First-principles data

| crystal | space group | expt. | theory | remark | K [GPa] |
|---|---|---|---|---|---|
| CaCu3Rh4O12 | Im-3, No. 204 | - | DFT-r2SCAN | In frozen waves, with the same functional and other k-points, the mode nearest to the one at 103i cm⁻¹ lies at 87i, so that frequency is doubtful | 230 |
| Sr3CaCu4O8 | Pmmm, No. 47 | - | DFT-r2SCAN | In frozen waves, with the same functional and other k-points, the mode nearest to the one at 484 cm⁻¹ lies at 505, so that frequency is doubtful | 120 |
| α-WO3 | P4/ncc, No. 130 | WO3 (P21/c): bulk modulus = 27 GPa | DFT-r2SCAN | - | 76 |